DFT results

CuSn4 (Ccce), -1% uniaxial strain along [010]
functional: DFT (r2SCAN)
remark: doubtful
energy relative to the unstrained structure: 0.840 meV per atom

Cs3SrPu2Br9 (P-3m1)
functional: r2SCAN+U
n(Cs 5p) per atom summed over filled states: 6.0
barycentre of the filled part of the Cs 5p band referenced to the valence band edge E_v: -11.14 eV
n(Pu 6d) per atom summed over filled states: 1.1
barycentre of the filled part of the Pu 6d band referenced to the valence band edge E_v: -5.55 eV
n(Pu 5f) per atom summed over filled states: 6.0
barycentre of the filled part of the Pu 5f band referenced to the valence band edge E_v: -0.44 eV

Li7O2Cl3 (I4/mmm)
functional: hybrid DFT (HSE06)
calculated bandgap energy: 6.6 eV

amorphous Nb62Ti20Al11Si7 oxide
functional: r2SCAN+rVV10
remark: a learned potential made the glass; this method failed its lab check; its conductivities tend to be low
κ_AF at room temperature: 0.878 W/m·K
heat diffusivity at room temperature: 0.396 mm²/s

Y2InAl2 (P4/mbm)
functional: DFT (r2SCAN)
n(Al 3p) per atom summed over filled states: 2.3
DOS-weighted average of E − E_F over occupied Al 3p states: -2.35 eV

LaZn3N3 (P63/mmc)
functional: r2SCAN shifted to the HSE06 gap
calculated onset energy in excess of the band gap E_g: 0.03 eV
photon energy at which the direct absorption coefficient reaches 10 μm⁻¹: 3.20 eV
direct absorption coefficient at 589 nm: 2.6 per μm
ideal solar cell efficiency for a 0.5 μm thick absorber with direct absorption only: 23.2 %

Mo2GaC(0001)/CaMoO4(101) contact
functional: r2SCAN+rVV10 with HSE06 band edges
remark: this method failed a lab check: a barrier's change between two metals on one substrate
Schottky barrier to the conduction band: 0.49 eV
Schottky barrier to the valence band: 4.33 eV

Zr2CuZn (P4/mmm)
functional: DFT (r2SCAN)
imaginary dielectric function ε_2 (interband only) at 0.5 eV: 36
imaginary dielectric function ε_2 (interband only) at 0.75 eV: 36
imaginary dielectric function ε_2 (interband only) at 1 eV: 35
imaginary dielectric function ε_2 (interband only) at 1.25 eV: 29
imaginary dielectric function ε_2 (interband only) at 1.5 eV: 24
imaginary dielectric function ε_2 (interband only) at 2 eV: 21

Tl3ErBi2S6 (C2/m)
functional: hybrid DFT (HSE06)
remark: 4f levels left out
calculated smallest direct band-gap energy E_g,dir: 1.93 eV

CdGa4Sb4Se (R3m)
functional: r2SCAN+rVV10
11 component of the elastic stiffness tensor in Voigt notation: 101 GPa
12 component of the elastic stiffness tensor in Voigt notation: 33.8 GPa
13 component of the elastic stiffness tensor in Voigt notation: 28.7 GPa
33 component of the elastic stiffness tensor in Voigt notation: 111 GPa
44 component of the elastic stiffness tensor in Voigt notation: 25.4 GPa
14 component of the elastic stiffness tensor in Voigt notation: -8.4 GPa

NaPb2InI6 (R3)
functional: r2SCAN+rVV10
Bader partial charge averaged over Na sites: 0.87 e
Bader partial charge averaged over Pb sites: 1.03 e
Bader partial charge averaged over In sites: 0.64 e
Bader partial charge averaged over I sites: -0.59 e

ErBiW2O9 (Pnma)
functional: rev-vdW-DF2
E_f: -2.5 eV/atom

MgPd9Cu2 (P4/mmm)
functional: DFT (r2SCAN)
imaginary dielectric function ε_2 (interband only) at 3 eV: 9.7
imaginary dielectric function ε_2 (interband only) at 5 eV: 5.7

cubic Y2O3, fluorine–nitrogen defect pair (F(O)–N(O))
functional: hybrid DFT (HSE06)
remark: F_O–N_O(+5) may not be converged
net spin moment at charge +5: 1 μ_B

Pb0.867Cd0.133S (Fm-3m), random alloy
functional: r2SCAN+rVV10
⟨d_NN(Pb–S)⟩: 2.96 Å
⟨d_NN(Cd–S)⟩: 2.79 Å

MgGeN2 (P3m1), -3% uniaxial strain along [0001]
functional: DFT-PBEsol
V/N: 12 Å^3/atom